First-principles data

crystal	space group	case	theory	calculated smallest valence-to-conduction band gap at the same k-point [eV]
tetragonal ordered MgSe0.25Te0.75	I-42m	+1.6% equibiaxial strain in (001)	r²SCAN	2.773
hexagonal AsBeNa	P63/mmc	+1% equibiaxial strain in (10-10)	HSE12s	2.074